DFT results

Calculations on BaRhSbF in P4/nmm with r²SCAN yield a cell volume V (8 atoms) of 183.5 Å³.
Calculations on Au₂Cu₂SnSb in I4mm with r²SCAN yield a cell volume V of 221.4 Å³ and a number of atoms in the cell of 12.
With GGA-PBE, we obtain for Ca2Cu2In in P4/mbm a cell volume V (10 atoms) of 229.0 Å³.
Calculations on YRuCoB₂ in I-4m2 with SevenNet-l3i5 (machine-learned potential) yield a cell volume V of 129.8 Å³, a number of atoms in the cell of 10 and a volume per atom of 12.98 Å³.
Calculations on Sc₃Ni₂Al₃ in P-62m with r²SCAN yield a cell volume V of 136.3 Å³, a number of formula units Z of 1 and a volume per atom of 17.04 Å³.
With GGA-PBEsol, we obtain for ordered AlP₀.₅As₀.₅ in Ima2 a cell volume V of 692.9 Å³ and a number of atoms in the cell of 32.
Calculations on Ca2TiNiO6 in P4/mmm with GGA-PBEsol yield a cell volume V of 106.2 Å³ and a number of formula units Z of 1.
Calculations on In₄AsPSb₂ in Cm with BEEF-vdW yield a cell volume V of 523.0 Å³ and a number of formula units Z of 2.
Calculations on SrCa₃Pd₄Ag₄ in Pmm2 with r²SCAN yield a cell volume V of 246.5 Å³ and a number of formula units Z of 1.
With DFT-LDA, we obtain for LiEuPSe₄ in Ama2 a cell volume V (28 atoms) of 647.6 Å³.
With r²SCAN, we obtain for Ti₃VO₆ in R3 a cell volume V (hexagonal axes, Z = 3) of 310.9 Å³.
With MACE-MPA-0+D3(BJ) (machine-learned potential), we obtain for ScAlSe₃ in P3m1 a cell volume V (5 atoms) of 120.4 Å³.
With r2SCAN+rVV10, we obtain for Heusler Ba₂HgSn a cell volume V of 586.6 Å³, a number of atoms in the cell of 16 and a volume per atom of 36.66 Å³.
Calculations on LaPd2Sb2 in P4/nmm with GGA-PBE yield a cell volume V of 232.8 Å³ and a number of formula units Z of 2.
Calculations on Ag₆NiRh₂Au₃ in Cmmm with HSE yield a cell volume V (Z = 2) of 397.5 Å³.
With GGA-PBEsol, we obtain for InGa₂AlP₄ in Pm a cell volume V (8 atoms) of 173.8 Å³ and a volume per atom of 21.73 Å³.